[r2SCAN] CaSn(BO₃)₂ (#163): cell volume (20 atoms) = 221.2 Å³
[PET-MAD-S 1.6 (machine-learned potential)] Ga₂SSe₂ (#12): cell volume (20 atoms) = 436.4 Å³
[HSE06] Ba2InO3F (P4/nmm): cell volume (14 atoms) = 242.8 Å³, volume per atom = 17.34 Å³
[PBEsol] Mg₃NbN (#164): cell volume = 168.2 Å³, number of formula units Z = 2
[HSE06] AgAl7 (P2/m): cell volume (8 atoms) = 131.9 Å³
[EAM (force field)] Pt₂NiAuAl₆ (#156): cell volume (Z = 1) = 167.7 Å³, volume per atom = 16.77 Å³
[PBE] SiNb2N3 (P-3m1): cell volume (6 atoms) = 58.78 Å³, volume per atom = 9.796 Å³
[r2SCAN] CsAg(NO₃)₂ (#12): cell volume (Z = 4) = 628.0 Å³
[PBE] BaB₂OF₆ (#15): cell volume = 608.8 Å³, number of formula units Z = 4
[r2SCAN+U] NiScAlO4 (P4122): cell volume (Z = 4) = 291.5 Å³
[r2SCAN] Ba2PaPuO6 (P21/c): cell volume = 347.6 Å³, number of atoms in the cell = 20
[PBEsol] TlAuS₂ (#63) (remark: doubtful: it relaxed to a cell whose proportions differ from the given one's by over 8%): cell volume (16 atoms) = 435.0 Å³, volume per atom = 27.19 Å³
[PET-MAD-S 1.6 (machine-learned potential)] Au2ZnGeTe4 (I-42m): cell volume (Z = 2) = 480.8 Å³
[LDA] Mo₂RhPt (#65): cell volume = 114.9 Å³, number of formula units Z = 2
[r2SCAN] VRu2Zn (P4/mmm): cell volume (Z = 1) = 53.19 Å³
[r2SCAN+U] SrNiO₂ (#59): cell volume (8 atoms) = 105.2 Å³
[r2SCAN] In5BP4Sb2 (Pm): cell volume = 308.9 Å³, number of formula units Z = 1
[PET-OMat-S (machine-learned potential)] InGaS₂ (#140): cell volume (16 atoms) = 385.3 Å³
[r2SCAN] MgAuZn₂Ge (#107): cell volume = 176.5 Å³, number of atoms in the cell = 10, volume per atom = 17.65 Å³
[PBEsol] HfZr₂TaSi₄ (#47): cell volume (Z = 1) = 134.8 Å³
[HSEsol] In (I4/mmm): cell volume (2 atoms) = 50.84 Å³
[BEEF-vdW] YAuSSe (#35): cell volume = 375.2 Å³, number of atoms in the cell = 16, volume per atom = 23.45 Å³
[r2SCAN] CdZnO2 (I41/amd): cell volume = 185.2 Å³, number of formula units Z = 4
[r2SCAN] Ba₂Co₂Ge₂C (#2): cell volume (7 atoms) = 151.6 Å³